DFT results

formula & space group & system & theory & remark & result \\
\hline
Zr6NiSe2 & P-62m & - & r2SCAN meta-GGA & metallic, and in good metals electrons carry most of the heat & K/μ 1.88; longitudinal elastic wave velocity (v_l) 5.49 km s⁻¹; shear sound velocity 3.06 km s⁻¹; Debye sound velocity v_D 3.41 km s⁻¹; Debye temperature T_D 377 K; lower limit of lattice thermal conductivity 0.89 W/(m K) \\
SrPdO3 & Cmcm & - & HSE06 hybrid DFT & - & computed E_g^dir 2.11 eV; computed energy gap including spin-orbit interaction 2.12 eV \\
La6CuAu & I4/mmm & - & r2SCAN meta-GGA & - & avg. Bader charge (La) 0.50 e; avg. Bader charge (Cu) -1.26 e; avg. Bader charge (Au) -1.77 e \\
Fe8Sn2B3 & Pmmn & - & r2SCAN meta-GGA & - & total m_s (with SOC) 18.42 μB per formula unit \\
Bi3O2F5 & Pnma & - & r2SCAN shifted to the HSE06 gap & - & lowest photon energy with direct absorption coefficient α_dir ≥ 1 μm⁻¹ 5.08 eV; computed energy difference ΔE (absorption onset minus band gap) 0.45 eV; lowest photon energy with direct absorption coefficient α_dir ≥ 10 μm⁻¹ 5.63 eV; direct optical absorption coefficient α at λ = 589 nm 0.00 per μm; ideal solar cell efficiency for a 0.5 μm thick absorber with direct absorption only 0.0 % \\
BaAgTeF & P4/nmm & (1 0 2) surface plane, AgF-terminated, with Te beneath, from the bulk band edges & HSE06 hybrid DFT & - & E_vac − E_VBM 4.41 eV \\
C6H4N10S2Zn & C2/c & - & r2SCAN+rVV10 & - & avg. Bader charge (Zn) 1.33 e; avg. Bader charge (C) 0.89 e; avg. Bader charge (N) -0.81 e; avg. Bader charge (H) 0.21 e; avg. Bader charge (S) 0.25 e \\
CoRuRh2 & P4/mmm & - & r2SCAN meta-GGA & - & volume-specific absorption cross-section σ_abs/V of a small sphere in H₂O (400–700 nm) 7.2 μm²/μm³; volume-specific absorption cross-section σ_abs/V of a small sphere in H₂O (700–1350 nm) 1.8 μm²/μm³ \\
CuCo4InSe8 & F-43m & - & r2SCAN meta-GGA & - & static dielectric constant 17.6 \\
Y8Si3PTe4 & R-3m & - & r2SCAN+rVV10 & - & electric field gradient V_zz at Si 0.29 ×10²¹ V/m²; silicon electric field gradient (EFG) asymmetry parameter 0.00; electric field gradient V_zz at P 0.45 ×10²¹ V/m²; phosphorus electric field gradient (EFG) asymmetry parameter 0.00 \\
IrPd3In4 & P4/mmm & - & MACE-MPA-0 (machine-learned potential) & doubtful: it relaxed to a cell whose proportions differ from the given one's by over 8% & lowest zone-center optical phonon frequency (negative if imaginary) 46.15 cm⁻¹ \\
La9InGe3S21 & R3 & - & r2SCAN meta-GGA & - & ΔE_hull 0.0 meV/atom; cohesion energy 5.17 eV atom⁻¹; mass per unit volume 4.55 g/cm3 \\